Task: estimate the r²SCAN+rVV10 result for Cs$_4$ZnP$_2$ in R$\bar{3}$m.
Answer: cell volume per atom 42 Å³/atom

Q: What does PET-MAD-S 1.6 (machine-learned potential) give for HfTa$_3$C$_4$ in P4/mmm?
A: The elastic stiffness coefficient c$_{44}$ is 97.22 GPa, the ν (Hill average) is 0.249, the speed of sound (longitudinal, polycrystalline) is 5.619 km/s, the polycrystalline transverse sound velocity is 3.246 km/s and the Debye temperature Θ$_D$ from the average sound velocity is 476.7 K.